Calculated properties

CrB-type GaLa by r2SCAN => energy above hull 0.0 meV/atom, cohesive energy 4.08 eV/atom, states at Fermi level 0.65 per eV per atom, unenhanced Sommerfeld coefficient 3.06 mJ/(mol K²), density 6.18 g/cm³
Mg3Pt2Ga (Ibam) by r2SCAN => energy above hull 103 meV/atom, cohesive energy 3.90 eV/atom, states at Fermi level 0.40 per eV per atom, unenhanced Sommerfeld coefficient 5.64 mJ/(mol K²), density 8.24 g/cm³, formation energy with spin-orbit coupling -0.647 eV/atom
GeNb2SiSb2 (P-4m2) by PBEsol+DMFT => electronic heat capacity coefficient γ 2.886 mJ/(mol K²)
dititanium trisulfate (Ti2(SO4)3) (P-1) by r2SCAN+U => isochoric heat capacity (50 K) 49 J/(mol K), isochoric heat capacity (100 K) 117 J/(mol K), isochoric heat capacity (200 K) 209 J/(mol K), isochoric heat capacity (298 K) 269 J/(mol K), isochoric heat capacity (600 K) 360 J/(mol K), isochoric heat capacity (1000 K) 396 J/(mol K)
calcium zinc iodide (Ca2Zn2I) (P6_3/mmc) by r2SCAN+rVV10 => energy above hull 0.0 meV/atom, cohesive energy 2.61 eV/atom, states at Fermi level 0.45 per eV per atom, unenhanced Sommerfeld coefficient 5.25 mJ/(mol K²), density 4.13 g/cm³, formation energy with spin-orbit coupling -0.750 eV/atom
Sr2CaAg2 intermetallic (P4/mbm) by r2SCAN => energy above hull 4 meV/atom, cohesive energy 2.53 eV/atom, states at Fermi level 0.74 per eV per atom, unenhanced Sommerfeld coefficient 8.80 mJ/(mol K²), density 4.36 g/cm³
Sc2PS (P4/mmm) by PET-OMAD-S (machine-learned potential) => mean linear thermal expansion coefficient at 300 K 9.501 10⁻⁶/K, mean Grüneisen parameter at 300 K 1.428, heat capacity at constant pressure at 300 K 89.24 J/(mol K), entropy at 298.15 K 93.64 J/(mol K)
Pd2Pt3Au (C2/m) by r2SCAN => energy above hull 44 meV/atom, cohesive energy 4.79 eV/atom, states at Fermi level 1.53 per eV per atom, unenhanced Sommerfeld coefficient 21.60 mJ/(mol K²), density 17.77 g/cm³, formation energy with spin-orbit coupling -0.025 eV/atom
AuAl with 6 of 12 Al atoms replaced by Pb by r2SCAN (remark: it fails the test of stability) => volume change on forming from the elements 2.72 %, heat of formation -0.2245 eV/atom, energy above competing phases 0.0265 eV/atom
TlTi2(PO4)3 (R-3c) by r2SCAN => vibrational entropy (50 K) 38 J/(mol K), vibrational entropy (100 K) 97 J/(mol K), vibrational entropy (200 K) 220 J/(mol K), vibrational entropy (298 K) 326 J/(mol K), vibrational entropy (600 K) 569 J/(mol K), vibrational entropy (1000 K) 778 J/(mol K)
HfRh3Al2 (P4/mmm) by r2SCAN => energy above hull 55 meV/atom, cohesive energy 6.04 eV/atom, states at Fermi level 0.34 per eV per atom, unenhanced Sommerfeld coefficient 4.86 mJ/(mol K²), density 10.32 g/cm³, formation energy with spin-orbit coupling -1.062 eV/atom
NbWGeSi3 (P4/mmm) by PBEsol+DMFT => electronic heat capacity coefficient γ 3.426 mJ/(mol K²)